* AgZn2AlS4 [I-42m]: DFT-r2SCAN dν/dP of the highest-wavenumber mode 8.1 cm-1/GPa, γi of the highest-frequency mode 1.37, smallest Gruneisen parameter of phonon modes at 50 cm-1 and above -1.4, elastic bulk modulus 76 GPa
* NiTeO3 [Pnma]: r2SCAN+U ω_max(Γ) without LO-TO splitting 696 cm-1
* B2 YAl: vdW-DF-C09 volume per atom 22.7 Å^3/atom
* Sc2CoPt [P4/mmm]: DFT-r2SCAN Sc 3d orbital occupancy per atom 1.9, scandium 3d band centre (filled states only, Fermi level at zero) -2.36 eV, Co 3d orbital occupancy per atom 7.8, cobalt 3d band centre (filled states only, Fermi level at zero) -1.97 eV, Pt 5d orbital occupancy per atom 9.0, platinum 5d band centre (filled states only, Fermi level at zero) -4.02 eV